First-principles data

1. triclinic ZnVO3 (zinc vanadium oxide) (space group P-1): r²SCAN+U second-order elastic constant C11 337 GPa, second-order elastic constant C12 145 GPa, second-order elastic constant C13 97.3 GPa, second-order elastic constant C22 244 GPa, second-order elastic constant C23 71.8 GPa, second-order elastic constant C33 216 GPa
2. C20H20CoN2O8 (space group P-1): r²SCAN+rVV10 second-order elastic constant C44 22.3 GPa, second-order elastic constant C55 12.4 GPa, second-order elastic constant C66 8.4 GPa, second-order elastic constant C14 2.5 GPa, second-order elastic constant C15 -0.8 GPa, second-order elastic constant C16 0.8 GPa
3. orthorhombic Sc5Zr5Ge6 (scandium zirconium germanide) (space group Amm2): r2SCAN meta-GGA second-order elastic constant C44 80.9 GPa, second-order elastic constant C55 70.2 GPa, second-order elastic constant C66 71.1 GPa
4. tetragonal intermetallic Ti4NiRh3 (space group P4/mmm): r2SCAN meta-GGA second-order elastic constant C11 272 GPa, second-order elastic constant C12 150 GPa, second-order elastic constant C13 171 GPa, second-order elastic constant C33 253 GPa, second-order elastic constant C44 51.6 GPa, second-order elastic constant C66 52.4 GPa
5. tetragonal La2Ni4PtGe3 (lanthanum nickel platinum germanide) (space group P-4m2): r2SCAN meta-GGA second-order elastic constant C11 181 GPa, second-order elastic constant C12 80.2 GPa, second-order elastic constant C13 115 GPa, second-order elastic constant C33 167 GPa, second-order elastic constant C44 43.6 GPa, second-order elastic constant C66 25.1 GPa
6. orthorhombic intermetallic FeNi5 (space group Amm2): r2SCAN meta-GGA second-order elastic constant C11 386 GPa, second-order elastic constant C12 129 GPa, second-order elastic constant C13 129 GPa, second-order elastic constant C22 337 GPa, second-order elastic constant C23 164 GPa, second-order elastic constant C33 346 GPa
7. tetragonal intermetallic Ba2AgZn3Sn4 (space group P-4m2): r2SCAN meta-GGA second-order elastic constant C11 76.8 GPa, second-order elastic constant C12 35.5 GPa, second-order elastic constant C13 38.5 GPa, second-order elastic constant C33 83.2 GPa, second-order elastic constant C44 26.8 GPa, second-order elastic constant C66 28.8 GPa
8. cubic Be (space group Im-3m): r2SCAN meta-GGA second-order elastic constant C11 162 GPa, second-order elastic constant C12 119 GPa, second-order elastic constant C44 200 GPa
9. monoclinic Cu3PSe3S (space group Cm): r2SCAN meta-GGA second-order elastic constant C11 121 GPa, second-order elastic constant C12 39.4 GPa, second-order elastic constant C13 64.3 GPa, second-order elastic constant C22 127 GPa, second-order elastic constant C23 63.9 GPa, second-order elastic constant C33 100 GPa
10. BiAlTeO6 (space group P312): r2SCAN meta-GGA second-order elastic constant C11 301 GPa, second-order elastic constant C12 122 GPa, second-order elastic constant C13 98.0 GPa, second-order elastic constant C33 200 GPa, second-order elastic constant C44 79.2 GPa, second-order elastic constant C15 29.1 GPa
11. orthorhombic intermetallic La2Ni4Al5 (space group Fmmm): r2SCAN meta-GGA second-order elastic constant C44 70.1 GPa, second-order elastic constant C55 66.0 GPa, second-order elastic constant C66 51.2 GPa
12. monoclinic CsUNbO6 (cesium uranium niobium oxide) (space group P21/c): r2SCAN meta-GGA second-order elastic constant C46 -5.2 GPa
13. triclinic C13H11Cl2NO2S (space group P-1): r²SCAN+rVV10 second-order elastic constant C45 -1.6 GPa, second-order elastic constant C46 0.6 GPa, second-order elastic constant C56 2.0 GPa
14. tetragonal ScMgRh5P2 (scandium magnesium rhodium phosphide) (space group P4/mmm): r2SCAN meta-GGA second-order elastic constant C11 291 GPa, second-order elastic constant C12 105 GPa, second-order elastic constant C13 144 GPa, second-order elastic constant C33 262 GPa, second-order elastic constant C44 94.2 GPa, second-order elastic constant C66 89.9 GPa
15. orthorhombic IrPS (space group Pca21): r2SCAN meta-GGA second-order elastic constant C11 455 GPa, second-order elastic constant C12 75.4 GPa, second-order elastic constant C13 77.8 GPa, second-order elastic constant C22 438 GPa, second-order elastic constant C23 76.0 GPa, second-order elastic constant C33 463 GPa
16. rhombohedral TlSn2P3O12 (space group R-3c): r2SCAN meta-GGA second-order elastic constant C11 180 GPa, second-order elastic constant C12 84.8 GPa, second-order elastic constant C13 111 GPa, second-order elastic constant C33 218 GPa, second-order elastic constant C44 71.1 GPa, second-order elastic constant C14 -12.7 GPa
17. Fe3Zn2 (space group P-1): r2SCAN meta-GGA second-order elastic constant C45 -12.8 GPa, second-order elastic constant C46 -11.3 GPa, second-order elastic constant C56 11.3 GPa
18. tetragonal intermetallic VCr4Ir5 (space group P4/mmm): r2SCAN meta-GGA second-order elastic constant C11 441 GPa, second-order elastic constant C12 56.5 GPa, second-order elastic constant C13 189 GPa, second-order elastic constant C33 336 GPa, second-order elastic constant C44 180 GPa, second-order elastic constant C66 83.1 GPa
19. monoclinic Ca3MnFe2O8 (calcium manganese iron oxide) (space group P21): r²SCAN+U second-order elastic constant C44 77.1 GPa, second-order elastic constant C55 79.0 GPa, second-order elastic constant C66 61.2 GPa, second-order elastic constant C15 -0.3 GPa, second-order elastic constant C25 -1.0 GPa, second-order elastic constant C35 0.5 GPa
20. tetragonal BiScSe (bismuth scandium selenide) (space group P4/nmm): r²SCAN+rVV10 second-order elastic constant C11 117 GPa, second-order elastic constant C12 41.0 GPa, second-order elastic constant C13 21.3 GPa, second-order elastic constant C33 99.3 GPa, second-order elastic constant C44 22.8 GPa, second-order elastic constant C66 59.3 GPa
21. BaIr2Zn3 (space group Cmcm): r2SCAN meta-GGA second-order elastic constant C44 56.8 GPa, second-order elastic constant C55 28.0 GPa, second-order elastic constant C66 5.6 GPa
22. orthorhombic Y2Ag2Si3 (yttrium silver silicide) (space group Cmcm): r2SCAN meta-GGA second-order elastic constant C11 167 GPa, second-order elastic constant C12 53.3 GPa, second-order elastic constant C13 75.5 GPa, second-order elastic constant C22 202 GPa, second-order elastic constant C23 65.5 GPa, second-order elastic constant C33 172 GPa
23. orthorhombic NdP3O9 (space group C2221): r2SCAN meta-GGA second-order elastic constant C11 177 GPa, second-order elastic constant C12 70.2 GPa, second-order elastic constant C13 30.2 GPa, second-order elastic constant C22 161 GPa, second-order elastic constant C23 13.2 GPa, second-order elastic constant C33 135 GPa
24. CuInZrTeSe2 (space group Cmcm): r²SCAN+rVV10 (remark: elastically unstable) second-order elastic constant C44 -9.0 GPa, second-order elastic constant C55 27.9 GPa, second-order elastic constant C66 26.1 GPa
25. monoclinic ordered BeSiAs1.5P0.5 (space group C2): r2SCAN meta-GGA second-order elastic constant C44 80.8 GPa, second-order elastic constant C55 61.5 GPa, second-order elastic constant C66 81.1 GPa, second-order elastic constant C15 -15.0 GPa, second-order elastic constant C25 0.8 GPa, second-order elastic constant C35 15.1 GPa
26. hexagonal CaNi3B2 (calcium nickel boride) (space group P6/mmm): r2SCAN meta-GGA second-order elastic constant C11 279 GPa, second-order elastic constant C12 105 GPa, second-order elastic constant C13 146 GPa, second-order elastic constant C33 275 GPa, second-order elastic constant C44 113 GPa
27. orthorhombic intermetallic GdPdSn (space group Pnma): r2SCAN meta-GGA second-order elastic constant C11 139 GPa, second-order elastic constant C12 53.0 GPa, second-order elastic constant C13 62.8 GPa, second-order elastic constant C22 158 GPa, second-order elastic constant C23 99.2 GPa, second-order elastic constant C33 154 GPa
28. trigonal TiNb3In2C2 (titanium niobium indium carbide) (space group P3m1): r2SCAN meta-GGA second-order elastic constant C11 297 GPa, second-order elastic constant C12 96.6 GPa, second-order elastic constant C13 98.5 GPa, second-order elastic constant C33 284 GPa, second-order elastic constant C44 107 GPa, second-order elastic constant C14 3.0 GPa
29. Zr2MnIr3 (space group R-3m): r2SCAN meta-GGA second-order elastic constant C11 391 GPa, second-order elastic constant C12 124 GPa, second-order elastic constant C13 142 GPa, second-order elastic constant C33 385 GPa, second-order elastic constant C44 81.5 GPa, second-order elastic constant C14 8.6 GPa
30. rhombohedral Zr3InN (zirconium indium nitride) (space group R-3c): r2SCAN meta-GGA (remark: elastically unstable) second-order elastic constant C11 136 GPa, second-order elastic constant C12 182 GPa, second-order elastic constant C13 117 GPa, second-order elastic constant C33 216 GPa, second-order elastic constant C44 31.4 GPa, second-order elastic constant C14 17.2 GPa
31. cubic intermetallic YRuGa3 (space group Pm-3m): r2SCAN meta-GGA second-order elastic constant C11 184 GPa, second-order elastic constant C12 89.8 GPa, second-order elastic constant C44 82.5 GPa
32. monoclinic BiLa4Sb2Te (space group P2/m): r²SCAN+rVV10 second-order elastic constant C11 98.7 GPa, second-order elastic constant C12 29.7 GPa, second-order elastic constant C13 44.1 GPa, second-order elastic constant C22 99.2 GPa, second-order elastic constant C23 44.4 GPa, second-order elastic constant C33 83.7 GPa